According to r2SCAN+D4, a neutral Cu interstitial in Cd4Zn3S5Te2 (R3m) (42-atom cell, from the pure elements) has a formation enthalpy of 1.95 eV.
According to HSE06, the neutral O vacancy in Ag$_2$MgSiO$_4$ (Pc) (under oxygen-rich conditions) has a formation enthalpy of 4.23 eV.
According to MACE-MPA-0 (machine-learned potential), the neutral Cu vacancy (6-fold site) in MgCu$_2$O$_4$ (Imma) (28-atom host supercell, chemical potentials taken from the elemental phases) (remark: doubtful: it relaxed to a cell whose proportions differ from the given one's by over 8%) has a formation enthalpy of 3.97 eV.
According to PBEsol, a neutral Ce-on-Co antisite (10-fold site) in Ce2Fe12Co5 (R-3m) (38-atom cell, from the pure elements) (remark: doubtful) has a formation enthalpy of 1.33 eV.
According to MS-B86bl, the neutral Si vacancy in Y$_2$SiSe (P4/mmm) (32-atom host supercell, chemical potentials taken from the elemental phases) (remark: doubtful: it includes the strain energy of another functional's geometry) has a formation enthalpy of 1.45 eV.
According to BLYP, the neutral P self-interstitial in InGa$_4$P$_2$Sb$_3$ (R3m) (30-atom host supercell, chemical potentials taken from the elemental phases) (remark: doubtful: it includes the strain energy of another functional's geometry) has a formation enthalpy of 3.60 eV.
According to PET-OMAD-S (machine-learned potential), the neutral C vacancy (site 1 of 4) in HfTi$_5$C$_3$ (C2/m) (36-atom host supercell, chemical potentials taken from the elemental phases) has a formation enthalpy of 2.41 eV.
According to vdW-DF-cx, the neutral P vacancy (site 2 of 2) in In$_7$P$_2$Sb$_5$ (Cm) (42-atom host supercell, chemical potentials taken from the elemental phases) (remark: doubtful: it includes the strain energy of another functional's geometry) has a formation enthalpy of 1.64 eV.
According to r2SCAN+rVV10, the neutral Cu vacancy in CuSbAs$_2$ (I$\bar{4}$2d) (under copper-rich conditions) has a formation enthalpy of 0.58 eV.
According to HSE06, neutral W on the Nb site in NbWO$_4$ (I4$_1$md) (36-atom host supercell, chemical potentials taken from the elemental phases) (remark: doubtful: it includes the strain energy of another functional's geometry) has a formation enthalpy of 2.34 eV.
According to r2SCAN, the neutral C vacancy in Ti$_4$SnC$_2$Se (P$\bar{6}$m2) (32-atom host supercell, chemical potentials taken from the elemental phases) has a formation enthalpy of 3.31 eV.
At the r2SCAN+rVV10 level, the neutral P vacancy in Sr$_4$P$_2$Se (Fd$\bar{3}$m) (under phosphorus-rich conditions) shows a formation enthalpy of 3.38 eV.
According to HSE06, neutral O in an interstitial position in CsCl-type ScPd (in the scandium-rich limit, using a cell of 32 atoms) (remark: doubtful: it includes the strain energy of another functional's geometry) has a formation enthalpy of -3.42 eV.
According to PBEsol, the neutral Co vacancy in FeCoP$_4$ (P2/m) (24-atom host supercell, chemical potentials taken from the elemental phases) has a formation enthalpy of 3.63 eV.
At the r2SCAN+rVV10 level, a neutral Te vacancy in AgMg2AlTe4 (I-42m) (Te-rich) shows a formation enthalpy of 3.09 eV.
According to r2SCAN, the neutral Ti vacancy in Ti$_2$Cu$_3$ (P4/nmm) (2c site (0.25, 0.25, 0.65), under Ti-rich conditions) has a formation enthalpy of 2.36 eV.
At the r2SCAN level, a neutral C vacancy in TaNbC (Pnma) (C-rich) shows a formation enthalpy of 3.36 eV.
According to r2SCAN, the neutral Al vacancy in ErZn$_{11}$Al (C2/m) (under aluminum-rich conditions) has a formation enthalpy of 0.48 eV.
According to PBE0, the neutral O vacancy in LiBeVO$_4$ (I$\bar{4}$) (under oxygen-rich conditions) has a formation enthalpy of 5.21 eV.
According to PBEsol, the neutral In vacancy (site 2 of 3) in In$_7$AlP$_8$ (Fmm2) (32-atom host supercell, chemical potentials taken from the elemental phases) (remark: doubtful) has a formation enthalpy of 4.13 eV.
At the r2SCAN level, the neutral S vacancy in Nb$_3$S$_4$ (P6$_3$/m) (2c position, (x, y, z) = (1/3, 2/3, 0.25), sulfur-rich regime) shows a formation enthalpy of 3.55 eV.
According to r2SCAN, the neutral C vacancy in Ti$_4$CN$_3$ (Pm$\bar{3}$m) (under carbon-rich conditions) has a formation enthalpy of 0.68 eV.
At the r2SCAN level, a neutral V vacancy in V3S4 (C2/m) (site 2a at 0 0 0, V-rich) shows a formation enthalpy of 2.86 eV.
According to r2SCAN, a neutral B vacancy in MoB (I41/amd) (B-rich) has a formation enthalpy of 1.07 eV.
According to HSE06, neutral O in an interstitial position in Rh$_3$CoAl$_4$ (P4/mmm) (32-atom host supercell, chemical potentials taken from the elemental phases) (remark: doubtful: it includes the strain energy of another functional's geometry) has a formation enthalpy of 1.17 eV.
According to PBEsol, the neutral Pt vacancy (next to 4 Ni and 8 Pt) in FePt$_2$Ni (P4mm) (32-atom host supercell, chemical potentials taken from the elemental phases) has a formation enthalpy of 1.61 eV.
At the HSE06 level, a neutral H interstitial in HfTiGe2O8 (P2) (24-atom cell, from the pure elements) (remark: doubtful: it includes the strain energy of another functional's geometry) shows a formation enthalpy of 1.39 eV.
At the PET-OMat-S (machine-learned potential) level, neutral Zn on the Mo site in MoPd$_6$Zn (P4/mmm) (32-atom host supercell, chemical potentials taken from the elemental phases) shows a formation enthalpy of -1.07 eV.
At the N12 level, neutral Ga on the Fe site (next to 6 Co and 2 Fe) in Fe$_3$Co$_3$Ga$_2$ (Pmmm) (32-atom host supercell, chemical potentials taken from the elemental phases) (remark: doubtful: it includes the strain energy of another functional's geometry) shows a formation enthalpy of -0.89 eV.
According to MS1, a neutral Ra vacancy in Ra2ZnTeO6 (Fm-3m) (30-atom cell, from the pure elements) (remark: doubtful: it includes the strain energy of another functional's geometry) has a formation enthalpy of 9.29 eV.
According to MACE-MPA-0 (machine-learned potential), the neutral Y vacancy in YScIn$_2$N$_4$ (Cmmm) (32-atom host supercell, chemical potentials taken from the elemental phases) has a formation enthalpy of 6.55 eV.
According to r2SCAN, the neutral sulfur vacancy (V_S) in PtAuAsS2 (Cmc21) (sulfur chemical potential at its upper limit) has a formation enthalpy of 1.06 eV.